Calculated properties

[a dielectric-dependent hybrid+SOC] SrSnO3/KSb0.75Nb0.25O3 heterojunction, (001) orientation, at the in-plane lattice constant of SrSnO3: hole barrier from SrSnO3 into KSb0.75Nb0.25O3 = -0.215 eV, calculated band gap of SrSnO3 = 4.281 eV, calculated band gap of KSb0.75Nb0.25O3 = 2.685 eV
[HSE06+SOC] In0.0625Al0.5625Ga0.375As/Ge0.90625Si0.09375 heterojunction, (110) orientation, at the in-plane lattice constant of Ge: hole barrier from In0.0625Al0.5625Ga0.375As into Ge0.90625Si0.09375 = -0.895 eV, calculated band gap of In0.0625Al0.5625Ga0.375As = 1.878 eV, calculated band gap of Ge0.90625Si0.09375 = 0.749 eV
[a dielectric-dependent hybrid+SOC] PbHfO3/KNb0.75Ta0.25O3 heterojunction, (001) orientation, at the in-plane lattice constant of PbHfO3: hole barrier from PbHfO3 into KNb0.75Ta0.25O3 = 0.425 eV, calculated band gap of PbHfO3 = 3.484 eV, calculated band gap of KNb0.75Ta0.25O3 = 2.790 eV
[a dielectric-dependent hybrid+SOC] β-Al0.75In0.5Ga0.75O3/β-Al1.5In0.25Ga0.25O3 heterojunction, (001) orientation, at the in-plane lattice constant of β-Ga2O3 (remark: this method failed a lab check: barrier for holes): hole barrier from β-Al0.75In0.5Ga0.75O3 into β-Al1.5In0.25Ga0.25O3 = 0.407 eV
[a dielectric-dependent hybrid+SOC] SrTiO3/LaSc0.5Al0.5O3 heterojunction, (001) orientation, at the in-plane lattice constant of LaSc0.5Al0.5O3: hole barrier from SrTiO3 into LaSc0.5Al0.5O3 = 0.360 eV, calculated band gap of SrTiO3 = 3.439 eV, calculated band gap of LaSc0.5Al0.5O3 = 6.399 eV
[a dielectric-dependent hybrid+SOC] β-Ga0.5Al1.5O3/β-Ga1.25Al0.75O3 heterojunction, (001) orientation, at the in-plane lattice constant of β-Ga1.25Al0.75O3 (remark: this method failed a lab check: barrier for holes): hole barrier from β-Ga0.5Al1.5O3 into β-Ga1.25Al0.75O3 = -0.225 eV
[HSE06+SOC] Al0.3125Ga0.6875P0.8125Sb0.1875/GaAs heterojunction, (001) orientation, at the in-plane lattice constant of GaAs: hole barrier from Al0.3125Ga0.6875P0.8125Sb0.1875 into GaAs = -0.152 eV, calculated band gap of Al0.3125Ga0.6875P0.8125Sb0.1875 = 1.528 eV, calculated band gap of GaAs = 1.304 eV
[a dielectric-dependent hybrid+SOC] YIn0.75Sc0.25O3/NaSb0.25Ta0.75O3 heterojunction, (001) orientation, at the in-plane lattice constant of Sr0.5Pb0.5TiO3: hole barrier from YIn0.75Sc0.25O3 into NaSb0.25Ta0.75O3 = 0.778 eV, calculated band gap of YIn0.75Sc0.25O3 = 5.51 eV, calculated band gap of NaSb0.25Ta0.75O3 = 4.64 eV
[a dielectric-dependent hybrid+SOC] PbHf0.25Sn0.75O3/SrHfO3 on PbHf0.25Sn0.75O3(001): hole barrier from PbHf0.25Sn0.75O3 into SrHfO3 = 1.01 eV, calculated band gap of PbHf0.25Sn0.75O3 = 3.80 eV, calculated band gap of SrHfO3 = 6.43 eV
[a dielectric-dependent hybrid+SOC] PbHf0.75Zr0.25O3/PbSn0.25Hf0.75O3 heterojunction, (001) orientation, at the in-plane lattice constant of BiScO3: hole barrier from PbHf0.75Zr0.25O3 into PbSn0.25Hf0.75O3 = 0.087 eV, calculated band gap of PbHf0.75Zr0.25O3 = 2.939 eV, calculated band gap of PbSn0.25Hf0.75O3 = 3.091 eV
[HSE06+SOC] GaSb/AlAs0.25Sb0.75 on GaSb(001): hole barrier from GaSb into AlAs0.25Sb0.75 = 0.542 eV, calculated band gap of GaSb = 0.589 eV, calculated band gap of AlAs0.25Sb0.75 = 1.380 eV
[a dielectric-dependent hybrid+SOC] LaY0.5Al0.5O3/KNbO3 heterojunction, (001) orientation, at the in-plane lattice constant of KNbO3: hole barrier from LaY0.5Al0.5O3 into KNbO3 = -0.163 eV, calculated band gap of LaY0.5Al0.5O3 = 6.745 eV, calculated band gap of KNbO3 = 2.889 eV
[HSE06+SOC] AlN/GaN on Al0.625Ga0.375N(0001) (remark: this method failed a lab check: barrier for holes): hole barrier from AlN into GaN = -0.740 eV [expt.: the interface of GaN with AlN: valence band offset = 0.57 eV (GaN's edge is the higher, film, AlN/GaN growth order, on SiC or Al2O3, in situ XPS)]
[a dielectric-dependent hybrid+SOC] KTaO3/AgNbO3 heterojunction, (001) orientation, at the in-plane lattice constant of KTa0.75Nb0.25O3: hole barrier from KTaO3 into AgNbO3 = -0.853 eV, calculated band gap of KTaO3 = 3.772 eV, calculated band gap of AgNbO3 = 2.241 eV
[HSE06+SOC] Al0.75Ga0.25P0.8125Sb0.1875/Si0.0625Ge0.9375 on GaAs(110): hole barrier from Al0.75Ga0.25P0.8125Sb0.1875 into Si0.0625Ge0.9375 = -0.913 eV, calculated band gap of Al0.75Ga0.25P0.8125Sb0.1875 = 1.595 eV, calculated band gap of Si0.0625Ge0.9375 = 0.736 eV
[HSE06+SOC] Zn0.6875Mg0.3125O/ZnO heterojunction, (0001) orientation, at the in-plane lattice constant of Zn0.6875Mg0.3125O (remark: this method failed a lab check: barrier for holes): hole barrier from Zn0.6875Mg0.3125O into ZnO = -0.221 eV